Q: What does PET-OMat-S (machine-learned potential) give for ScTaO4 (scandium tantalate) (#115)?
A: The unit cell volume is 64.92 Å³ and the number of formula units Z is 1.

Task: estimate the SCAN result for Mo2PtRh (#65).
Answer: cell volume V (8 atoms) 116.4 Å³ and volume per atom 14.55 Å³

Task: estimate the GGA-PBEsol result for Sr2TaNO3 (#71).
Answer: volume of the conventional unit cell 203.0 Å³, number of atoms in the cell 14 and volume per atom 14.50 Å³

Q: What does MACE-MPA-0 (machine-learned potential) give for tetragonal strontium hafnate?
A: The conventional cell volume is 278.9 Å³ and the number of atoms in the cell is 20.

Task: estimate the r²SCAN result for AcIrSe3 (#62).
Answer: unit cell volume 472.8 Å³, number of atoms in the cell 20 and volume per atom 23.64 Å³

Task: estimate the PET-OMat-S (machine-learned potential) result for Pt3Cd (Pm-3m).
Answer: unit cell volume 65.91 Å³ and number of atoms in the cell 4

Q: What does PET-OMAD-S (machine-learned potential) give for Pb2ZnSSe2 (I4mm)?
A: The volume of the unit cell (Z = 2) is 293.3 Å³.

Task: estimate the r2SCAN+rVV10 result for Zn2Sn2SbAs3 (#5).
Answer: volume of the conventional unit cell 422.4 Å³, number of formula units Z 2 and volume per atom 26.40 Å³

Q: What does r²SCAN give for NiVTeBr2 (#164)?
A: The conventional cell volume is 254.4 Å³, the number of formula units Z is 2 and the volume per atom is 25.44 Å³.

Q: What does PET-OMAD-S (machine-learned potential) give for Ba2Ag4Sn3Bi (#115)?
A: The volume of the conventional unit cell (Z = 1) is 264.0 Å³ and the volume per atom is 26.40 Å³.

Q: What does GGA-PBE give for Ba5Bi3 (#193)?
A: The volume of the conventional unit cell is 728.8 Å³ and the number of formula units Z is 2.

Task: estimate the GGA-PBEsol result for AuCuIn2Te4 (I-42m).
Answer: unit cell volume (Z = 2) 496.5 Å³ and volume per atom 31.03 Å³